First-principles data

Crystal, Space group, System, measured, Theory, Remark, Linear specific heat coefficient γ [mJ/(mol K²)]
NbMoAs4, #13, periodic 2/2 multilayer, -, PBEsol+DMFT, -, 8.358
PdTeSe, #31, -, -, PBEsol+DMFT, -, 3.117
ScPd2AgGa2, #164, -, -, PBEsol+DMFT, -, 6.018
Ta2W2Mo, #12, -, -, PBEsol+DMFT, -, 5.530
Co2GaGe2, #164, -, -, PBEsol+DMFT, -, 4.480
ordered Ta0.2Nb0.8, #87, -, "Ta0.2Nb0.8 (alloy, Im-3m): Sommerfeld coefficient = 7.25 mJ/(mol K²)", PBEsol+DMFT, -, 3.643
TiTaAu, P4/nmm, -, -, PBEsol+DMFT, "doubtful: differences from other cells or methods may come from unequal k-meshes, smearings or other settings", 6.897
HfFeIrTl, F-43m, -, -, PBEsol+DMFT, -, 4.028
RuAl3, #223, -, -, PBEsol+DMFT, -, 3.572
Ni3Al, #139, -, Ni3Al (Pm-3m): Sommerfeld coefficient = 35.732 mJ/(mol K²), PBEsol+DMFT, -, 16.184
MnCo2Al3, Cmmm, -, -, PBEsol+DMFT, not the ground state, 39.702
IrPt3Ni3, #148, "(0001) slab, 8.6 Å thin film", -, PBEsol+DMFT, -, 51.835
Lu5TiZn6, #71, -, -, PBEsol+DMFT, doubtful: the result may owe much to the strain of another method's geometry, 41.03
V2MoZn, #71, -, -, PBEsol+DMFT, -, 4.804
W2Mo, #63, -, -, PBEsol+DMFT, -, 3.639
TiCo5Al4, P4/mmm, -, -, PBEsol+DMFT, -, 21.76
Pt7Pd, #225, -, -, PBEsol+DMFT, -, 34.448
Ta2MoW2CrN6, C2/m, -, -, PBEsol+DMFT, -, 14.04
PdPtSb2, #164, -, -, PBEsol+DMFT, -, 4.344
Ta4TiFe, #12, -, -, PBEsol+DMFT, -, 18.504
La2PdZnAs2O2, #115, "+1.6% strain along [100], no Poisson relaxation", -, PBEsol+DMFT, -, 9.992
Nb4W3, #166, "(0001) slab, 6.5 Å thin film", -, PBEsol+DMFT, -, 32.585
C15 TiCo2, Fd-3m, -, -, PBEsol+DMFT, -, 15.177
BaRuIrGe2, I-4m2, -, -, PBEsol+DMFT, -, 4.720
HfCo2Sn, #123, -, -, PBEsol+DMFT, -, 21.348
Sc3Co2Pd, #123, "(110) slab, 4.4 Å thin film", -, PBEsol+DMFT, -, 18.492
MnMo7, #123, "(100)-plane biaxial strain: +1.6%, cell clamped out of plane", -, PBEsol+DMFT, -, 34.976
CuZnOS, #156, "(11-20) slab, 5.0 Å thin film", -, PBEsol+DMFT, "doubtful: the k-mesh, or the interpolation on it, may be too coarse", 4.400
ordered Ti3Fe2Al0.5In0.5, #139, -, -, PBEsol+DMFT, -, 14.646
AgNi, #221, -, -, PBEsol+DMFT, -, 28.02
Mg2Ni3P, #194, -, -, PBEsol+DMFT, -, 10.560
Ru, -, -2% uniaxial deformation along [1-100], unstrained Ru (P63/mmc): Sommerfeld coefficient = 3 mJ/(mol K²), PBEsol+DMFT, -, 2.151